Computed values

Compound	Symmetry	System	Method	Remark	Result
V6Ga2C(101) surface	I4/mmm, no. 139	13.2 Å thick	SG4	-	workfunction 4.25 eV
Mg3Lu4Al	P4/mmm, no. 123	under biaxial strain of +1.2% in the (001) plane	HSE06	-	computed energy band gap 0.00 eV
Sm2Ti2O5S2	I4/mmm, no. 139	Zr_Sm, growth conditions most conducive to defect formation	r2SCAN with HSE06 band edges	-	defect formation energy with E_F halfway between the VBM and CBM -0.35 eV
ScMoB2	Pmc21	-	r2SCAN	-	spectral position of the reflectivity minimum 540 nm; reflectance at the dip 44 %
2H-GaS	-	+2.25% [11-20]/[1-100] shear strain	r2SCAN+D3(BJ)	-	harmonic mean of the directional hole effective masses 0.478 mₑ; elastic strain energy 1.514 meV/atom; τ 1.012 GPa
cubic HfV2O7	Pa-3, no. 205	F_O, Wyckoff position 24d at (0.06, 0.7, 0.41)	r2SCAN with HSE06 band edges	further charges may be stable	number of unpaired electrons in the +1 charge state 0.00; number of unpaired electrons in the 0 charge state 1
Ac2ScInS6	P21/c	-	r2SCAN	-	zz component of the Sc electric-field-gradient tensor in its principal axis system 1.84 ×10²¹ V/m²; EFG asymmetry (Sc) 0.15; magnitude of C_Q(Sc) 9.81 MHz; highest Sc NQR frequency 2.10 MHz; zz component of the In electric-field-gradient tensor in its principal axis system 5.15 ×10²¹ V/m²; EFG asymmetry (In) 0.34
diamond-cubic Ge	Fd-3m	neutral Ge vacancy, Ge-rich	r2SCAN	-	unrelaxed E_form 3.17 eV; ΔM_tot 0.0 Bohr magnetons
TiSn3C4	P3m1, no. 156	-	LDA	-	V/N 14.9 A^3/atom
Hf2Ga2Al3	C2/m, no. 12	-	r2SCAN	-	CIELAB lightness L* 77; CIELAB a* (+ red, − green) 0.00; CIE b* -2; C* 2
CsK2Mo3F12	R-3m, no. 166	-	r2SCAN+U	-	average net Bader charge per Cs atom 0.93 e; average net Bader charge per K atom 0.93 e; average net Bader charge per Mo atom 2.18 e; average net Bader charge per F atom -0.78 e
Y2GeTe	R3m, no. 160	-	r2SCAN+rVV10	-	average QTAIM atomic volume of Y 17.0 Å³; average QTAIM atomic volume of Ge 35.5 Å³; average QTAIM atomic volume of Te 41.5 Å³